Simulation summary

crystal  space group  functional  result
intermetallic CaPdAl  #129  PBEsol  density of states within about 0.2 eV of the Fermi energy 0.569 states/eV per atom; Drude plasma energy ħω_p averaged over directions 5.334 eV; ħω_p,ab 6.191 eV; c-axis Drude plasma frequency 2.952 eV; orientationally averaged ρλ figure of merit 11.66 10⁻¹⁶ Ω m²; (ρλ)_ab 8.797 10⁻¹⁶ Ω m²
R-3m Sr3P2O8(0001) on P63mc ZnO(10-10)  -  r²SCAN+rVV10 with HSE06 band edges  band offset VBM(Sr3P2O8) − VBM(ZnO) -0.41 eV; band offset CBM(Sr3P2O8) − CBM(ZnO) 4.61 eV
CMo2Si2Y2  #12  r2SCAN  ħω_p 2.35 eV; root-mean-square Fermi velocity 3.89 ×10⁵ m/s; ρ·λ 39.0 ×10⁻¹⁶ Ω m²; min. plasma freq. 1.99 eV; highest plasma frequency ω_p in any direction 2.55 eV; ρ × λ (best axis) 32.8 ×10⁻¹⁶ Ω m²
La2PdPt6B  R-3m  r2SCAN  Re ε_r at 633 nm wavelength -0.18; absorptive part ε_2 of the complex permittivity for 633 nm light 20
Pb(SCN)2  C2/c  r²SCAN+rVV10  effective hole mass m_h along the reciprocal axis a* 0.38 m_e; b-axis hole effective mass 0.81 m_e; m_h* (∥ c) 6.3 m_e
intermetallic Mn2Pt3Zn  #123  r2SCAN  formation energy -0.72 eV/atom
C14N2H6SeS  #1  rVV10  V/N 11.3 Å3/atom
LaNiPRhSb  #129  r2SCAN  La 5d PDOS at E_F (states/eV/La atom) 0.26; La 4f PDOS at E_F (states/eV/La atom) 0.065; Ni 3d PDOS at E_F (states/eV/Ni atom) 0.19; Rh 4d PDOS at E_F (states/eV/Rh atom) 0.80; Sb 5s PDOS at E_F (states/eV/Sb atom) 0.012; Sb 5p PDOS at E_F (states/eV/Sb atom) 0.25